First-principles data

[DFT (r2SCAN)] NaNpO(PO₄) (space group C2/c): Np magnetic moment = 2.51 μB
[DFT (r2SCAN)] MnFe4B2P (space group I4/mcm): Mn magnetic moment = 2.69 μB, Fe magnetic moment = 2.19 μB, B magnetic moment = -0.10 μB, P magnetic moment = -0.07 μB